Simulation summary

Compound; Symmetry; System; Method; Remark; Result
boron nitride; -; C_i diffusion, zinc-blende, charge state 0; RPA+ on r2SCAN's orbitals; this method missed its lab check; migration energy for three-dimensional diffusion 1.92 eV
C; -; Fe migration by the interstitial mechanism, diamond-cubic, charge +1, unpaired electrons: 1; HSE06 hybrid DFT; -; migration energy for three-dimensional diffusion 1.13 eV
silicon; -; Ti_i diffusion, diamond-cubic, charge state 0, unpaired electrons: 2; RPA+ on r2SCAN's orbitals; r2SCAN's gap at that k-point is only 0.39 eV in one structure, and the RPA is unsure at small gaps; migration energy for three-dimensional diffusion 1.92 eV
GaSb; F-43m; N migration by the interstitial mechanism, zinc-blende, charge 0, unpaired electrons: 1; HSE06 hybrid DFT; "The search reached its limit of time before it had tried every likely hop, so a lower path is likelier than usual; The final single points moved r2SCAN's barrier by +0.23 eV, so it depends on the k-points, or on which electronic state a run finds"; migration barrier in all three dimensions 0.72 eV
ditungsten boride; I4/mcm, No. 140; V_W migration, path: the easiest; r2SCAN on a learned potential's paths; -; diffusion energy barrier 2.86 eV
silicon nitride; P63/m, No. 176; He_i diffusion, β-phase, charge state 0; r2SCAN meta-GGA; -; energy barrier for migration along [0 0 1] 0.00 eV
germanium; -; In_i diffusion, diamond-cubic, charge state +1; RPA+ on r2SCAN's orbitals; r2SCAN's gap at that k-point is only 0.28 eV in one structure, and the RPA is unsure at small gaps; migration energy for three-dimensional diffusion 1.24 eV
zinc selenide; F-43m, No. 216; vacancy-assisted diffusion of substitutional Ca on Zn sites, zinc-blende, charge state -2; HSE06 hybrid DFT; The r2SCAN search in 128 sites also met a path whose top is at only about 1.3 eV; "migration barrier in all three dimensions 1.54 eV; highest transition state energy for dopant hopping 0.21 eV"
calcium fluoride; Fm-3m, No. 225; vacancy-assisted diffusion of substitutional O on F sites, fluorite-type, charge state 0; HSE06 hybrid DFT; -; "migration barrier in all three dimensions 1.03 eV; highest transition state energy for dopant hopping 1.03 eV"
magnesium oxide; -; S_i diffusion, rock-salt, charge state 0; RPA+ on HSE06's orbitals; "In earlier runs, with structures that HSE06 relaxed itself, its barrier was 1.36 eV, so r2SCAN's may not suit this or the later methods; this method missed its lab check"; migration energy for three-dimensional diffusion 1.18 eV
francium potassium iodide (Fr2KI3); P-3m1, No. 164; K_i diffusion, ion charge: 1, path: the easiest; r2SCAN+rVV10 on a learned potential's paths; -; diffusion energy barrier 0.23 eV
gallium arsenide; F-43m, No. 216; Ag_i diffusion, zinc-blende, charge state +1; r2SCAN meta-GGA; -; migration barrier in all three dimensions 0.28 eV